Simulation summary

At the r2SCAN level, cementite-type Cr$_3$C shows a cell volume V of 152.8 Å³ and a number of atoms in the cell of 16.
At the r²SCAN+rVV10 level, Nb8 Ni1 [I4/mmm] shows a cell volume V of 307.3 Å³ and a number of atoms in the cell of 18.
At the r2SCAN level, Li2 Mg1 S1 Se3 Sn1 [P1] shows a cell volume V of 199.1 Å³ and a number of formula units Z of 1.
According to PBEsol, HfVAl2 [P4/mmm] has a cell volume V of 64.34 Å³ and a number of formula units Z of 1.
According to SevenNet-l3i5+D3(BJ) (machine-learned potential), In4 S1 Se3 [P3m1] has a cell volume V of 231.8 Å³ and a number of formula units Z of 1.
At the PBEsol+D3(BJ) level, Na1 Te2 Tl1 [P$\bar{4}$m2] shows a cell volume V of 148.9 Å³ and a number of atoms in the cell of 4.
According to r²SCAN+rVV10, Cs3 O3 Rh1 [Cmcm] has a cell volume V of 693.3 Å³ and a number of atoms in the cell of 28.
According to r2SCAN, F7 K3 Sr1 [Cm] has a cell volume V (22 atoms) of 431.6 Å³.
According to r²SCAN+rVV10, Al1 Co3 Mn2 [Cmmm] has a cell volume V of 135.5 Å³ and a number of atoms in the cell of 12.
At the MS1 level, Cl1 I2 Rb3 [Immm] shows a cell volume V of 569.7 Å³ and a number of formula units Z of 2.
According to WC, MgZn2CdO4 [Pm] has a cell volume V of 103.7 Å³ and a number of formula units Z of 1.
At the r²SCANh level, Cs2Hf6O13 [C2/m] shows a cell volume V of 667.0 Å³, a number of atoms in the cell of 42 and a volume per atom of 15.88 Å³.
At the r2SCAN level, Mo1 Pt2 Si3 [Pmc2$_1$] shows a cell volume V of 176.5 Å³ and a number of formula units Z of 2.
According to r2SCAN, Pd3AgH [Pm-3m] has a cell volume V of 64.35 Å³ and a number of atoms in the cell of 5.
According to PET-MAD-S 1.6 (machine-learned potential), As1 Be1 Ge1 P1 [I2$_1$2$_1$2$_1$] has a cell volume V of 299.4 Å³ and a number of atoms in the cell of 16.
According to non-SCC DFTB (tight binding), quartz (SiO$_2$) [P3$_2$21] has a cell volume V (9 atoms) of 110.8 Å³ and a volume per atom of 12.31 Å³.